DFT results

Compound; Space group; Functional; Result
Cs2ZnMnCl6; Fm-3m; r2SCAN+U+rVV10 shifted to the HSE06 gap; "direct-transition absorption onset at α = 10 × 10⁴ cm⁻¹ 4.95 eV; α_direct at λ = 589 nm 0.00 per μm; ideal PCE at 0.5 μm absorber thickness (direct transitions only) 0.0 %"
Na6O(AsO4)I; F-43m; r2SCAN shifted to the HSE06 gap; "direct-transition absorption onset at α = 10 × 10⁴ cm⁻¹ 5.96 eV; α_direct at λ = 589 nm 0.00 per μm; ideal PCE at 0.5 μm absorber thickness (direct transitions only) 0.5 %"
C14H10N2O4PtS4; P-1; r2SCAN+rVV10 shifted to the HSE06 gap; "direct-transition absorption onset at α = 10 × 10⁴ cm⁻¹ 2.63 eV; ideal PCE at 0.5 μm absorber thickness (direct transitions only) 26.6 %"
Fr2NaTmCl6; Fm-3m; r2SCAN+rVV10 shifted to the HSE06 gap; "direct-transition absorption onset at α = 10 × 10⁴ cm⁻¹ 7.04 eV; α_direct at λ = 589 nm 0.00 per μm; ideal PCE at 0.5 μm absorber thickness (direct transitions only) 0.0 %"
CsBrF; I4/mmm; r2SCAN+rVV10 shifted to the HSE06 gap; "direct-transition absorption onset at α = 10 × 10⁴ cm⁻¹ 4.64 eV; α_direct at λ = 589 nm 0.00 per μm; ideal PCE at 0.5 μm absorber thickness (direct transitions only) 0.0 %"
Cs2NaSbBr6; Fm-3m; r2SCAN+rVV10 shifted to the HSE06 gap; "direct-transition absorption onset at α = 10 × 10⁴ cm⁻¹ 3.54 eV; α_direct at λ = 589 nm 0.00 per μm; ideal PCE at 0.5 μm absorber thickness (direct transitions only) 1.5 %"
Ge3Sb4O12; I-43d; r2SCAN shifted to the HSE06 gap; "direct-transition absorption onset at α = 10 × 10⁴ cm⁻¹ 5.11 eV; α_direct at λ = 589 nm 0.00 per μm; ideal PCE at 0.5 μm absorber thickness (direct transitions only) 0.0 %"
BaTiRuO6; P312; r2SCAN shifted to the HSE06 gap; "direct-transition absorption onset at α = 10 × 10⁴ cm⁻¹ 1.61 eV; ideal PCE at 0.5 μm absorber thickness (direct transitions only) 28.7 %"
K2PrZr(PO4)3; P2_13; r2SCAN shifted to the HSE06 gap; "direct-transition absorption onset at α = 10 × 10⁴ cm⁻¹ 6.63 eV; α_direct at λ = 589 nm 0.00 per μm; ideal PCE at 0.5 μm absorber thickness (direct transitions only) 0.0 %"
double perovskite Cs2NaTbCl6; -; r2SCAN+rVV10 shifted to the HSE06 gap; "direct-transition absorption onset at α = 10 × 10⁴ cm⁻¹ 6.87 eV; α_direct at λ = 589 nm 0.00 per μm; ideal PCE at 0.5 μm absorber thickness (direct transitions only) 0.0 %"
CaCr2O4 (calcium chromite); Fd-3m; r2SCAN+U shifted to the HSE06 gap; "direct-transition absorption onset at α = 10 × 10⁴ cm⁻¹ 4.94 eV; α_direct at λ = 589 nm 0.00 per μm; ideal PCE at 0.5 μm absorber thickness (direct transitions only) 0.0 %"
Cs2RbVBr6; Fm-3m; r2SCAN+U+rVV10 shifted to the HSE06 gap; "direct-transition absorption onset at α = 10 × 10⁴ cm⁻¹ 3.70 eV; α_direct at λ = 589 nm 0.00 per μm; ideal PCE at 0.5 μm absorber thickness (direct transitions only) 2.9 %"
Rb2KVH6; Fm-3m; r2SCAN shifted to the HSE06 gap; "direct-transition absorption onset at α = 10 × 10⁴ cm⁻¹ 5.00 eV; α_direct at λ = 589 nm 0.00 per μm; ideal PCE at 0.5 μm absorber thickness (direct transitions only) 0.9 %"
Cs2MnVBr6; Fm-3m; r2SCAN+U+rVV10 shifted to the HSE06 gap; "direct-transition absorption onset at α = 10 × 10⁴ cm⁻¹ 4.96 eV; α_direct at λ = 589 nm 0.00 per μm; ideal PCE at 0.5 μm absorber thickness (direct transitions only) 0.2 %"
Cs2AgCmBr6; Fm-3m; r2SCAN+rVV10 shifted to the HSE06 gap; "direct-transition absorption onset at α = 10 × 10⁴ cm⁻¹ 5.90 eV; α_direct at λ = 589 nm 0.00 per μm; ideal PCE at 0.5 μm absorber thickness (direct transitions only) 0.0 %"
Tl2CdMnF6; Fm-3m; r2SCAN+U shifted to the HSE06 gap; "direct-transition absorption onset at α = 10 × 10⁴ cm⁻¹ 4.77 eV; α_direct at λ = 589 nm 0.00 per μm; ideal PCE at 0.5 μm absorber thickness (direct transitions only) 0.1 %"
cubic arsenic(III) oxide; -; r2SCAN+rVV10 shifted to the HSE06 gap; "direct-transition absorption onset at α = 10 × 10⁴ cm⁻¹ 5.61 eV; α_direct at λ = 589 nm 0.00 per μm; ideal PCE at 0.5 μm absorber thickness (direct transitions only) 0.0 %"
CaGeF6; Fm-3m; r2SCAN shifted to the HSE06 gap; "direct-transition absorption onset at α = 10 × 10⁴ cm⁻¹ 9.84 eV; α_direct at λ = 589 nm 0.00 per μm; ideal PCE at 0.5 μm absorber thickness (direct transitions only) 0.0 %"
K2YNpO6; Fm-3m; r2SCAN shifted to the HSE06 gap; "direct-transition absorption onset at α = 10 × 10⁴ cm⁻¹ 4.01 eV; α_direct at λ = 589 nm 0.00 per μm; ideal PCE at 0.5 μm absorber thickness (direct transitions only) 0.2 %"
Pb2Hg4O(NO3)6; Fd-3m; r2SCAN shifted to the HSE06 gap; "direct-transition absorption onset at α = 10 × 10⁴ cm⁻¹ 4.26 eV; α_direct at λ = 589 nm 0.00 per μm; ideal PCE at 0.5 μm absorber thickness (direct transitions only) 0.4 %"
NaTl2CrF6; Fm-3m; r2SCAN+U shifted to the HSE06 gap; "direct-transition absorption onset at α = 10 × 10⁴ cm⁻¹ 6.37 eV; α_direct at λ = 589 nm 0.00 per μm; ideal PCE at 0.5 μm absorber thickness (direct transitions only) 0.0 %"
Cs2NaCeF6 elpasolite; -; r2SCAN+U shifted to the HSE06 gap; "direct-transition absorption onset at α = 10 × 10⁴ cm⁻¹ 6.05 eV; α_direct at λ = 589 nm 0.00 per μm; ideal PCE at 0.5 μm absorber thickness (direct transitions only) 0.0 %"
Ba2CaSeO6; Fm-3m; r2SCAN shifted to the HSE06 gap; "direct-transition absorption onset at α = 10 × 10⁴ cm⁻¹ 5.64 eV; α_direct at λ = 589 nm 0.00 per μm; ideal PCE at 0.5 μm absorber thickness (direct transitions only) 0.0 %"